Computed values

[r2SCAN] Cu2GaAlO2(AsO4)2 (No. 4): ΔHf = -1.63 eV/atom
[r2SCAN] Mg4Cu (No. 87): ΔHf = -0.01 eV/atom
[optB88-vdW] LiLaRhSb (No. 216): ΔHf = -0.77 eV/atom
[r2SCAN-L] AlB2-type VB2 (P6/mmm): ΔHf = -0.71 eV/atom [experiment: formation enthalpy -48.7 kcal/mol (298 K)]
[rev-vdW-DF2] CaPS3 (R-3): ΔHf = -1.15 eV/atom
[r2SCAN+U] Li6FeCl8 (No. 139): ΔHf = -1.89 eV/atom
[r2SCAN+rVV10] C18H10F4I2OS (No. 2): ΔHf = -0.19 eV/atom
[r2SCAN] YScRuRh (No. 99): ΔHf = -0.70 eV/atom